Simulation summary

Compound	Space group	Functional	Result	measured
Cs2 Na1 Sb2 Y1	Ibam	r2SCAN+rVV10	average QTAIM charge of Cs 0.70 e; average QTAIM charge of Na 0.79 e; average QTAIM charge of Y 1.65 e; average QTAIM charge of Sb -1.92 e	-
inverse trirutile Mn2TeO6	P42/mnm	HSE06	computed minimum direct band gap 2.79 eV; density 5.65 g/cm³; formation energy ΔEcp relative to the most competing phases -48 meV/atom	density = 5.69 g/cm³ (trirutile, powder, 293 K, pycnometry)